Calculated properties

Compound, Symmetry, Theory, Remark, Result
AgSrSi, "P6₃/mmc, no. 194", PET-OMat-S (machine-learned potential), -, conventional cell volume (6 atoms) 153.3 Å³
Li9NSe3, Pm-3m, MACE-MPA-0+D3(BJ) (machine-learned potential), -, conventional cell volume 170.3 Å³; number of atoms in the cell 13
BaZnSbTe4, I4/mcm, r2SCAN, -, conventional cell volume (Z = 4) 1074 Å³
Ga₂BiN₃, "Cm, no. 8", PBEsol, -, conventional cell volume (Z = 4) 327.1 Å³
Pd₂LaMg, "R3̄m, no. 166", r2SCAN-L, -, conventional cell volume (hexagonal axes) 263.1 Å³; number of formula units Z 3
HfSiO₄ (hafnium(IV) silicate), "I4₁/amd, no. 141", PBEsol, -, conventional cell volume (24 atoms) 258.5 Å³
YSe₂ (yttrium diselenide), "Immm, no. 71", MACE-MPA-0 (machine-learned potential), -, conventional cell volume (Z = 4) 300.1 Å³
Mn₂V₂O₇ (manganese(II) pyrovanadate), "C2/m, no. 12", LDA, -, conventional cell volume (Z = 2) 253.6 Å³
Na3AuSe2, R-3c, r2SCAN, -, conventional cell volume (hexagonal axes) 928.4 Å³; number of formula units Z 6
AlB2-type Ga₂Ca, "P6/mmm, no. 191", PET-OMAD-S (machine-learned potential), doubtful: it relaxed to a cell whose proportions differ from the given one's by over 8%, conventional cell volume 64.24 Å³; number of atoms in the cell 3; volume per atom 21.41 Å³
WHfSi, "Pnma, no. 62", r2SCAN, -, conventional cell volume (Z = 4) 197.1 Å³; volume per atom 16.42 Å³
Ni₃Ir₂, "R3̄m, no. 166", PBEsol, -, conventional cell volume (hexagonal axes) 181.7 Å³; number of atoms in the cell 15
GaZnCuIr, "I4̄m2, no. 119", r2SCAN, -, conventional cell volume (Z = 2) 106.7 Å³
VO (vanadium(II) oxide), "Pm3̄m, no. 221", PBEsol, -, conventional cell volume (Z = 3) 58.30 Å³
CrMo2Co6Zn3, Cmmm, HSE06, -, conventional cell volume 279.5 Å³; number of formula units Z 2; volume per atom 11.65 Å³
LiCdBO₃ (lithium cadmium borate), "P1̄, no. 2", r2SCAN, -, conventional cell volume 131.4 Å³; number of atoms in the cell 12
ZrWC, Pm, PET-MAD-S 1.6 (machine-learned potential), -, conventional cell volume 160.1 Å³; number of formula units Z 4
Y₂SiGeO₇, "P2₁/m, no. 11", MACE-MPA-0 (machine-learned potential), -, conventional cell volume 303.0 Å³; number of atoms in the cell 22
ScCo₂RbCl₈, "C2/m, no. 12", r2SCAN+U+rVV10, -, conventional cell volume 645.1 Å³; number of atoms in the cell 24
δ-YH2, Fm-3m, r2SCAN+rVV10, -, conventional cell volume 139.7 Å³; number of formula units Z 4
RuCo₂Si, "Fm3̄m, no. 225", PBEsol, -, conventional cell volume (16 atoms) 185.2 Å³
Ni₃AgSb₂Bi, "Cm, no. 8", PET-MAD-S 1.6 (machine-learned potential), -, conventional cell volume (14 atoms) 256.2 Å³
Mg₄TeS₃, "Pm3̄m, no. 221", PET-OMAD-S (machine-learned potential), -, conventional cell volume 157.6 Å³; number of formula units Z 1
CaAl4O7, C2/c, vdW-DF3-opt2, -, conventional cell volume (48 atoms) 601.0 Å³